Calculated properties

Be2Ir2Ca (I4/mmm) by r2SCAN => cell volume 150.9 Å³, number of atoms in the cell 10
GaAlY6Se4 (C2/m) by PBEsol => cell volume 572.0 Å³, number of formula units Z 2, volume per atom 23.83 Å³
Si2CGe (P3m1) by PBEsol => cell volume 120.5 Å³, number of atoms in the cell 8, volume per atom 15.07 Å³
PbU2S5 (P21/c) by r2SCAN => cell volume 745.6 Å³, number of formula units Z 4
TmAgGe2S4 (Cm) by r2SCAN+rVV10 => cell volume (16 atoms) 330.7 Å³
CoCu2F9 (C2/m) by r2SCAN+U => cell volume 316.1 Å³, number of atoms in the cell 24, volume per atom 13.17 Å³
NaCl-type ZnSe by LDA => cell volume 141.3 Å³, number of formula units Z 4
Zn2Al2Se5 (P-3m1) by r2SCAN+D3(BJ) => cell volume 199.3 Å³, number of atoms in the cell 9
K2MgSiS4 (I-42m) by AM05 => cell volume (16 atoms) 377.6 Å³, volume per atom 23.60 Å³
Ga4PN3 (P-43m) by GFN1-xTB (tight binding) => cell volume (8 atoms) 121.8 Å³
Bi2Te3 (R-3m) by PBE+D3(BJ) => cell volume (hexagonal axes) 501.4 Å³, number of formula units Z 3, volume per atom 33.43 Å³
YKO2 (P6_3/mmc) by HSE06 => cell volume (Z = 2) 128.2 Å³, volume per atom 16.03 Å³
Al3CuRu2W2 (P4mm) by HSE06 => cell volume (Z = 1) 116.0 Å³, volume per atom 14.50 Å³
YRbS2 (R-3m) by PBEsol => cell volume (hexagonal axes, 12 atoms) 317.1 Å³
AlCu2Nb (P4/mmm) by PBEsol => cell volume 54.66 Å³, number of atoms in the cell 4
AgK2Sb (P6_3/mmc) by r2SCAN+rVV10 => cell volume (Z = 2) 253.2 Å³
Sc2CI2 (P-3m1) by r2SCAN+D4 => cell volume 116.8 Å³, number of formula units Z 1, volume per atom 23.35 Å³
Ca2Pt2Ga (C2/m) by r2SCAN-L => cell volume 212.8 Å³, number of formula units Z 2, volume per atom 21.28 Å³
BeZnMg3Te5 (P1) by r2SCAN+rVV10 => cell volume (Z = 1) 299.0 Å³
wurtzite InN (P6_3mc) by SevenNet-0 (machine-learned potential) => cell volume 64.32 Å³, number of atoms in the cell 4
Ga2SiSe (Fdd2) by PBEsol => cell volume (32 atoms) 746.1 Å³, volume per atom 23.32 Å³
MoCrNb2 (P4/mmm) by MACE-MPA-0 (machine-learned potential) => cell volume 64.26 Å³, number of atoms in the cell 4
ThGd2Si6 (P6/mmm) by r2SCAN => cell volume 177.9 Å³, number of atoms in the cell 9, volume per atom 19.77 Å³
tetragonal BaTiO3 (P4mm) by PBE => cell volume (5 atoms) 67.51 Å³
Lu2BaTe4 (C2/m) by r2SCAN+rVV10 => cell volume 521.5 Å³, number of formula units Z 2
MgCN2 (R-3m) by MS1 => cell volume (hexagonal axes, 12 atoms) 131.4 Å³
Hf3N2 (R3m) by r2SCAN+rVV10 => cell volume (hexagonal axes) 205.9 Å³, number of formula units Z 3
Zn5Ni5Y2 (Pmmm) by r2SCAN => cell volume 176.5 Å³, number of formula units Z 1
Tb2CH2 (P-3m1) by PBE => cell volume (Z = 1) 71.45 Å³
TaHSe2 (R3m) by r2SCAN+rVV10 => cell volume (hexagonal axes) 203.8 Å³, number of atoms in the cell 12
InCoO3 (P6_3mc) by r2SCAN+U => cell volume 112.8 Å³, number of atoms in the cell 10
pyrophyllite dehydroxylate (Al2Si4O11) by r2SCAN+rVV10 => cell volume (Z = 1) 217.0 Å³